{"formula": "MnAl2O4 spinel", "xc": "BLYP", "local spin moment on Mn [Bohr magnetons]": 3.90, "experiment": "ordered moment 3.58 μB (spinel, for Mn, 4.2 K, tetrahedral site, inversion 0.042, not corrected for inversion, neutron diffraction)"}
{"formula": "Ga1 O6 Sb1 Sr2", "sg": "I4/m", "xc": "r2SCAN", "ρ_calc [g/cm³]": 6.30, "formation energy with respect to competing phases [meV atom⁻¹]": -13, "crystal binding energy relative to isolated atoms [eV/atom]": 5.07, "experiment": "density 6.22 g/cm³ (tetragonal)"}